DFT results

SnPtNi2 in P4/mmm, No. 123
functional: DFT (r2SCAN)
Vzz(Ni): -3.15 ×10²¹ V/m²
η of the EFG at Ni: 0.03
absolute value of eQV_zz/h at the nickel nucleus: 12.4 MHz
Ni NQR frequency ν_NQR (highest line): 6.18 MHz
Vzz(Sn): 0.74 ×10²¹ V/m²
η of the EFG at Sn: 0.00

C22H16N2O in P1
functional: r²SCAN+rVV10
Vzz(O): -15.3 ×10²¹ V/m²
η of the EFG at O: 0.12
absolute value of eQV_zz/h at the oxygen nucleus: 9.48 MHz
O NQR frequency ν_NQR (highest line): 2.84 MHz

Cs3Ge2S4 in C2/c, No. 15
functional: r²SCAN+rVV10
Vzz(Ge): -10.3 ×10²¹ V/m²
η of the EFG at Ge: 0.74
absolute value of eQV_zz/h at the germanium nucleus: 48.9 MHz
Ge NQR frequency ν_NQR (highest line): 7.77 MHz

MgAg2Ga in P63/mmc
functional: DFT (r2SCAN)
Vzz(Mg): -0.40 ×10²¹ V/m²
η of the EFG at Mg: 0.00
absolute value of eQV_zz/h at the magnesium nucleus: 1.91 MHz
Mg NQR frequency ν_NQR (highest line): 0.573 MHz
Vzz(Ag): -2.05 ×10²¹ V/m²
η of the EFG at Ag: 0.00